Computed values

Y6Co2Ag (Immm) by r2SCAN => largest sphere-integrated spin magnetic moment 1.11 μB
m-hafnium oxide, F_O-In_Hf complex by HSE06 => total magnetic moment in charge state +1 1 μB, total magnetic moment in charge state 0 0 μB, total magnetic moment in charge state -2 0 μB